Calculated properties

When P2/c NiWO4(120) on P21 Te2O5(001) is calculated with r²SCAN+rVV10, the work of separation (WoS) is 0.85 J/m2, the shortest nearest-neighbour distance across the interface is 1.95 Å and the dipole-induced potential shift at the interface is 0.42 eV.
When a film of Nb$_3$Si$_2$(100) on WC(11-20) is calculated with r²SCAN+rVV10, the work of separation (WoS) is 4.37 J/m2, the shortest nearest-neighbour distance across the interface is 2.02 Å and the Φ(Nb$_3$Si$_2$) − Φ(WC) is -1.38 eV.
When a film of TiAl(001) on Y$_2$O$_3$(110) is calculated with r²SCAN+rVV10 (remark: this method failed a lab check: work of separation), the work of separation (WoS) is 1.87 J/m2.
When Fe(110)/SrVO$_3$(110) (cubic perovskite structure) is calculated with r²SCAN+rVV10, the interfacial cleavage energy is 2.03 J/m2, the work of adhesion (lesser of the work of separation and twice the metal surface energy) is 2.03 J/m2, the Young's contact angle is 107 degrees and the interfacial spacing d is 1.23 Å.
When a film of NaF(100) on MgV$_2$O$_6$(001) is calculated with r²SCAN+rVV10, the work of separation (WoS) is 0.586 J/m2, the shortest nearest-neighbour distance across the interface is 2.08 Å and the dipole-induced potential shift at the interface is -1.71 eV.
When Mo(110)/LiTaO$_3$(10−10) (lithium niobate structure) is calculated with r²SCAN+rVV10 (remark: this method failed a lab check: a work of adhesion's change between two substrates), the interfacial cleavage energy is 1.79 J/m2, the work of adhesion (lesser of the work of separation and twice the metal surface energy) is 1.79 J/m2 and the Young's contact angle is 118 degrees.
We ran r²SCAN+rVV10 on a film of Nb$_2$O$_5$(111) on LuNbO$_4$(010) and found that its work of separation (WoS) is 0.88 J/m2, its shortest nearest-neighbour distance across the interface is 2.10 Å and its dipole-induced potential shift at the interface is 0.40 eV.
When a film of SnSe(100) (Pnma) on SrNiF$_6$(11-20) is calculated with r²SCAN+rVV10, the work of separation (WoS) is 0.996 J/m2, the shortest nearest-neighbour distance across the interface is 1.97 Å and the dipole-induced potential shift at the interface is -3.04 eV.